DFT results

Task: estimate the r2SCAN meta-GGA result for LaPtAl6 (P4/mmm).
Answer: reflectance dip wavelength 460 nm and minimum reflectance of the dip 55 %